[r²SCAN+U] wolframite-type MnMoO4: mean free path at which the normalized cumulative κph reaches 0.5 at 300 K in r²SCAN+U BTE calculations = 11.5 nm, four-phonon contribution to the total scattering rate of heat-carrying phonons at 300 K (BTE, r2SCAN+U) = 5.9 %, Δκ_lat/κ_lat on full isotopic enrichment of every element (r2SCAN+U, 300 K) = 0.6 %
[r²SCAN+U] Sr2FeAsO6 in Fm-3m, evaluated at temperature T = 600 K: 100 × F_cubic/F_harmonic at classical thermal displacements = 21, percentage of the inverse lifetime of heat-carrying phonons due to four-phonon collisions = 27, wave-like tunneling share of κL in percent = 22
[r2SCAN] CoIrZn6 in Pmm2, (0 0 1) facet, 2 Zn termination above Ir: vacuum work function = 4.40 eV
[DD-RSH-CAM] CaAuF5 in P-1: calculated E_gap = 8.86 eV